DFT results

orthorhombic TiCrMn (Imma)
functional: r2SCAN meta-GGA
titanium electric field gradient (Vzz): -0.26 ×10²¹ V/m²
Ti quadrupolar asymmetry parameter ηQ: 0.31
abs(CQ) for Ti: 1.55 MHz
highest NQR transition frequency for Ti: 0.329 MHz
chromium electric field gradient (Vzz): -1.54 ×10²¹ V/m²
Cr quadrupolar asymmetry parameter ηQ: 0.44

tetragonal Ti2PdAu (P4/mmm)
functional: r2SCAN meta-GGA
titanium electric field gradient (Vzz): 1.44 ×10²¹ V/m²
Ti quadrupolar asymmetry parameter ηQ: 0.00
abs(CQ) for Ti: 8.60 MHz
highest NQR transition frequency for Ti: 1.84 MHz
palladium electric field gradient (Vzz): -2.34 ×10²¹ V/m²
Pd quadrupolar asymmetry parameter ηQ: 0.00

tetragonal Ti5ZnGa4 (P4/mmm)
functional: r2SCAN meta-GGA
zinc electric field gradient (Vzz): -4.67 ×10²¹ V/m²
Zn quadrupolar asymmetry parameter ηQ: 0.00
abs(CQ) for Zn: 13.8 MHz
highest NQR transition frequency for Zn: 4.14 MHz

K3SrIn3I8 (R-3m)
functional: r2SCAN+rVV10
potassium electric field gradient (Vzz): 0.30 ×10²¹ V/m²
K quadrupolar asymmetry parameter ηQ: 0.70
abs(CQ) for K: 0.443 MHz
highest NQR transition frequency for K: 0.239 MHz
strontium electric field gradient (Vzz): 0.013 ×10²¹ V/m²
Sr quadrupolar asymmetry parameter ηQ: 0.00

KTlSeO3 (P-3m1)
functional: r2SCAN meta-GGA
thallium electric field gradient (Vzz): -2.74 ×10²¹ V/m²
Tl quadrupolar asymmetry parameter ηQ: 0.00
selenium electric field gradient (Vzz): -32.7 ×10²¹ V/m²
Se quadrupolar asymmetry parameter ηQ: 0.00
oxygen electric field gradient (Vzz): 13.0 ×10²¹ V/m²
O quadrupolar asymmetry parameter ηQ: 0.09

orthorhombic LiSrPaSe4 (Imma)
functional: r2SCAN+rVV10
lithium electric field gradient (Vzz): -0.061 ×10²¹ V/m²
Li quadrupolar asymmetry parameter ηQ: 0.86
abs(CQ) for Li: 0.059 MHz
highest NQR transition frequency for Li: 0.033 MHz
strontium electric field gradient (Vzz): -4.30 ×10²¹ V/m²
Sr quadrupolar asymmetry parameter ηQ: 0.55

monoclinic Nb4Pd (C2/m)
functional: r2SCAN meta-GGA
palladium electric field gradient (Vzz): -3.71 ×10²¹ V/m²
Pd quadrupolar asymmetry parameter ηQ: 0.47
abs(CQ) for Pd: 59.1 MHz
highest NQR transition frequency for Pd: 17.1 MHz

hexagonal Ba3NiRu2O9 (P6_3/mmc)
functional: r2SCAN+U
nickel electric field gradient (Vzz): -0.54 ×10²¹ V/m²
Ni quadrupolar asymmetry parameter ηQ: 0.89
abs(CQ) for Ni: 2.12 MHz
highest NQR transition frequency for Ni: 1.19 MHz
ruthenium electric field gradient (Vzz): -0.96 ×10²¹ V/m²
Ru quadrupolar asymmetry parameter ηQ: 0.25